PET-OMat-S (machine-learned potential) run on Cs2Ni3Se4 (Fmmm) finished: volume of the conventional unit cell (36 atoms) = 1012 Å³
r²SCAN run on wurtz-stannite Cu2MnSiS4 finished: unit cell volume (16 atoms) = 294.2 Å³
HSE run on LiUTe2 (R-3m) finished: conventional cell volume (hexagonal axes) = 364.9 Å³, number of formula units Z = 3
r²SCAN run on NaHf2N3 (P6_3/mmc) finished: unit-cell volume = 156.2 Å³, number of formula units Z = 2
r²SCAN run on Pd2AuBi2 (C2/m) finished: cell volume V (20 atoms) = 430.2 Å³, volume per atom = 21.51 Å³
GGA-PBEsol run on Ta2TiVFe2 (C2/m) finished: cell volume V (Z = 2) = 166.2 Å³, volume per atom = 13.85 Å³
r2SCAN+U+rVV10 run on schafarzikite (FeSb2O4) finished: cell volume V (Z = 4) = 437.4 Å³
WC run on AgCuPS4 (I-4) finished: unit cell volume (14 atoms) = 289.4 Å³